Calculated properties

crystal, space group, system, theory, calculated energy gap [eV]
ordered RuGe₀.₅Sn₀.₅, P4/mmm, "(110) facet, t_film = 4.4 Å", v2-sregTM, 0.00